CdMgSSe (R3m), -0.75% biaxial strain in the (0001) plane by HSE06 hybrid DFT → calculated minimum direct energy gap 2.163 eV
GaAlAsSb (P3m1, no. 156), under an applied pressure of 4 GPa by r2SCAN meta-GGA → calculated minimum direct energy gap 0.851 eV
Pb₄H₆Cl₁₀Si₄ (P1̄, no. 2), under an applied pressure of 4.5 GPa by SCAN+rVV10 → calculated minimum direct energy gap 2.072 eV
AlPO₄ (Cmcm, no. 63) by DFT (PBEsol) → calculated minimum direct energy gap 5.183 eV
Cs₂K₃LiF₆ (C2, no. 5) by MS0 → calculated minimum direct energy gap 6.018 eV
Ca₂Se₃ (P1̄, no. 2), using the Ba₂Se₃ cell parameters by HSE06 hybrid DFT → calculated minimum direct energy gap 1.956 eV
Cd2AsI (I-42d), at 2 GPa by CAM-B3LYP → calculated minimum direct energy gap 3.903 eV
dolomite-type MgCdC₂O₆ by B1WC → calculated minimum direct energy gap 6.147 eV
KBa₂BiO₅ (Immm, no. 71), biaxial ε∥ = -2%, (010) plane by HSE06 hybrid DFT → calculated minimum direct energy gap 3.135 eV
alpha-PbO2-type GeO2 (Pbcn), +1.5% biaxial strain in the (001) plane by HSEsol → calculated minimum direct energy gap 3.692 eV [experiment: unstrained GeO2 (rutile, P42/mnm): optical gap 5.35 eV (direct-allowed transition)]
Ag₂GeTe₃ (Cmc2₁, no. 36) by optB88-vdW (remark: doubtful: the gap is so narrow that the bands may be crossed or inverted) → calculated minimum direct energy gap 0.130 eV
Cd₂ZnSSe₂ (Cmc2₁, no. 36) by GW (G₀W₀@r2SCAN) → calculated minimum direct energy gap 2.065 eV